Task: estimate the HSE result for CdTe₃ [Cc].
Answer: theoretical least direct gap 1.09 eV

Task: estimate the HSE result for In₂CrTiF₈ [P1̄].
Answer: theoretical least direct gap 2.51 eV

Q: What does HSE give for ZnIn2SnSb4 [I-42m]?
A: The theoretical least direct gap is 0.41 eV, the theoretical band gap with spin-orbit coupling is 0.15 eV and the theoretical least direct gap with spin-orbit coupling is 0.15 eV.

Task: estimate the HSE result for Ba₂UPuS₆ [P2₁/c].
Answer: theoretical least direct gap 1.80 eV

Q: What does HSE give for Tl₂NpSnS₄ [P2/m]?
A: The theoretical least direct gap is 1.06 eV.

Q: What does r²SCAN+rVV10 give for RbNa3Ag2As2 [Pm]?
A: The theoretical least direct gap is 1.27 eV.

Task: estimate the HSE06, corrected for spin-orbit coupling result for tetragonal PbTiO₃.
Answer: theoretical least direct gap 3.73 eV

Task: estimate the HSE result for ordered Na₁.₅Li₀.₅TiF₆ [P4̄2₁c].
Answer: theoretical least direct gap 7.24 eV and theoretical band gap with spin-orbit coupling 7.21 eV

Task: estimate the r²SCAN+rVV10 result for Cs2PdTeS [Imm2].
Answer: theoretical least direct gap 1.57 eV and theoretical band gap with spin-orbit coupling 1.06 eV

Task: estimate the HSE result for CH₃EuO₇S [P4₁].
Answer: theoretical least direct gap 2.83 eV

Q: What does GW (G0W0 from r²SCAN) give for Ba₂Hf₇O₁₆ [R3̄]?
A: The theoretical least direct gap is 6.38 eV, the quasiparticle weight at valence top is 0.77, the quasiparticle weight at conduction bottom is 0.84, the theoretical band gap with spin-orbit coupling is 6.11 eV and the theoretical least direct gap with spin-orbit coupling is 6.37 eV.

Task: estimate the HSE result for La₂NCl₃ [Ibam].
Answer: theoretical least direct gap 4.47 eV and theoretical band gap with spin-orbit coupling 4.46 eV

Q: What does HSE give for C₁₂H₁₃ClO₄ [P1̄]?
A: The theoretical least direct gap is 3.87 eV and the theoretical band gap with spin-orbit coupling is 3.87 eV.

Q: What does HSE give for TlMnNpBr₆ [P3̄1c]?
A: The theoretical least direct gap is 3.75 eV.

Task: estimate the HSE result for BaBS₃ [P1].
Answer: theoretical least direct gap 3.46 eV and theoretical band gap with spin-orbit coupling 3.29 eV

Task: estimate the HSE result for SrSI [C2/m].
Answer: theoretical least direct gap 3.71 eV, theoretical band gap with spin-orbit coupling 3.63 eV and theoretical least direct gap with spin-orbit coupling 3.69 eV